Compound, Symmetry, Method, Elastic modulus c44 [GPa], Elastic modulus c55 [GPa], Elastic modulus c66 [GPa], Elastic modulus c15 [GPa], Elastic modulus c25 [GPa], Elastic modulus c35 [GPa]
Ni2CuB, "C2/m, No. 12", r2SCAN, 75.7, 88.4, 124, 26.7, 6.9, -15.5